Computed values

Crystal	Symmetry	Case	Theory	Result
CaPdP	P-6m2	-	DFT-r2SCAN	λ_dip (reflectance) 660 nm; R at the reflectance dip 35 %
barium bismuth oxide (Ba5Bi3O)	I4/mcm, No. 140	(1 0 1) facet, terminated by half a plane of Ba over Bi, pattern: 1 of 2 that end so, from the bulk band edges	DFT-HSE06	CBM depth below vacuum 1.96 eV
strontium copper oxide (SrCu2O2)	I41/amd, No. 141	antisite Cu on the Sr sublattice (Cu(Sr))	r2SCAN with HSE06 band edges	E_ZPL (hole capture, initial charge -3) 2.99 eV; reorganisation energy λ for hole capture by a centre of charge -3 0.60 eV; ⟨ħω⟩ (h⁺ capture, initial q = -3) 28 meV; lower bound on the HR factor for hole capture at charge -3 21.3; ΔE_b (classical, nonradiative hole capture, q = -3) 2.36 eV; vertical emission energy for radiative hole capture by the -3 state 2.38 eV
Ag3(AsO4)2	P21/c, No. 14	calculated at 300 K	DFT-r2SCAN	phonon thermal conductivity 1.6 W/mK; isotopically pure lattice thermal conductivity 1.6 W/mK; κ_L at 100 nm grain size 1.3 W/mK; lattice heat diffusivity 0.68 mm²/s; constant-volume volumetric heat capacity ρc_v 2.37 MJ/(m³ K); heat-capacity-weighted relative anharmonic linewidth (% of phonon frequency) 4.1